Calculations on Co2CaS4 (Fd-3m, No. 227) with WC yield a unit cell volume (56 atoms) of 1002 Å³ and a volume per atom of 17.89 Å³.
Calculations on Au4LaSb (F-43m, No. 216) with DFT-HSE06 yield a cell volume V of 521.2 Å³ and a number of formula units Z of 4.
With DFT-r2SCAN, we obtain for LaAuO (P4/nmm) a unit-cell volume of 124.0 Å³, a number of atoms in the cell of 6 and a volume per atom of 20.67 Å³.
Calculations on ordered Ga0.5Al0.5Sb (R3m, No. 160) with DFT-HSE06 yield a cell volume V (hexagonal axes, 24 atoms) of 699.5 Å³ and a volume per atom of 29.15 Å³.
With SOGGA, we obtain for Ni2CoAu5 (I4/mmm, No. 139) a unit cell volume of 231.8 Å³ and a number of formula units Z of 2.
With DFT-PBE, we obtain for GeSiO4 (C2) a unit-cell volume of 391.0 Å³ and a number of atoms in the cell of 24.
With DFT-r2SCAN, we obtain for Mg5Rh2 (P63/mmc) a conventional cell volume of 506.5 Å³, a number of formula units Z of 4 and a volume per atom of 18.09 Å³.
With OFR2, we obtain for TlSiP (R3m, No. 160) a conventional cell volume (hexagonal axes, 18 atoms) of 439.5 Å³ and a volume per atom of 24.42 Å³.
Calculations on MoCeO4Cl (Pc, No. 7) with DFT (LDA) yield a unit cell volume of 404.3 Å³, a number of atoms in the cell of 28 and a volume per atom of 14.44 Å³.
With DFT-r2SCAN, we obtain for IrNi3Cs4O8 (C2/m, No. 12) a unit cell volume of 648.0 Å³ and a number of formula units Z of 2.
With DFT-HSE06, we obtain for Al3Cu2Rh (P-3m1, No. 164) a volume of the unit cell (6 atoms) of 79.05 Å³.
With PET-OMat-S (machine-learned potential), we obtain for WTa5 (P4/mmm, No. 123) a cell volume (6 atoms) of 107.1 Å³.
With DFT-HSE06, we obtain for monoclinic Cu2GeS3 a unit cell volume of 447.3 Å³ and a number of atoms in the cell of 24.
Calculations on TaTe4 (P4/mcc) with SCAN yield a volume of the unit cell (10 atoms) of 297.0 Å³.
With DFT-PBE, we obtain for Mn3CrTe4 (C2/m, No. 12) a volume of the unit cell of 367.6 Å³ and a number of atoms in the cell of 16.
With DFT-PBE, we obtain for NaCa2IO6 (P21/c) a cell volume of 265.0 Å³ and a number of atoms in the cell of 20.